DFT results

## SiN (silicon mononitride) (space group Pbca, #61)
r2SCANh results
magnetic moment per formula unit: 0.00 μB